Simulation summary

We ran r²SCAN+U on rhombohedral CaFe2Ti2(PO4)6 (R3, rhombohedral) and found that its Ca root mean square displacement (1D RMSD) at 0 K is 0.060 Å, its Fe root mean square displacement (1D RMSD) at 0 K is 0.039 Å, its Ti root mean square displacement (1D RMSD) at 0 K is 0.039 Å, its P root mean square displacement (1D RMSD) at 0 K is 0.040 Å and its O root mean square displacement (1D RMSD) at 0 K is 0.060 Å.
When orthorhombic BaGeN2 (Cmce, orthorhombic) is calculated with DFT-r2SCAN, the Ba root mean square displacement (1D RMSD) at 0 K is 0.038 Å, the Ge root mean square displacement (1D RMSD) at 0 K is 0.036 Å and the N root mean square displacement (1D RMSD) at 0 K is 0.060 Å.
We ran DFT-r2SCAN on MnSc2S4 (C2/m) and found that its Mn root mean square displacement (1D RMSD) at 0 K is 0.052 Å, its Sc root mean square displacement (1D RMSD) at 0 K is 0.046 Å and its S root mean square displacement (1D RMSD) at 0 K is 0.050 Å.
We ran DFT-r2SCAN on tetragonal CsRb2SiF7 (P4/mbm, tetragonal) and found that its Cs root mean square displacement (1D RMSD) at 0 K is 0.048 Å, its Rb root mean square displacement (1D RMSD) at 0 K is 0.052 Å, its Si root mean square displacement (1D RMSD) at 0 K is 0.047 Å and its F root mean square displacement (1D RMSD) at 0 K is 0.071 Å.
When orthorhombic Ti5Ge4 (Pnma, orthorhombic) is calculated with DFT-r2SCAN, the Ti root mean square displacement (1D RMSD) at 0 K is 0.042 Å and the Ge root mean square displacement (1D RMSD) at 0 K is 0.038 Å.
When L12 FePt3 is calculated with DFT-r2SCAN, the Fe root mean square displacement (1D RMSD) at 0 K is 0.043 Å and the Pt root mean square displacement (1D RMSD) at 0 K is 0.029 Å.